Simulation summary

With r2SCAN+rVV10, we obtain for K₂MgGeS₄ (I4̄2m, tetragonal) a unit cell volume of 373.1 Å³ and a number of formula units Z of 2.
Calculations on MgZnGe (Pnma, orthorhombic) with r2SCAN yield a unit cell volume (Z = 4) of 211.4 Å³.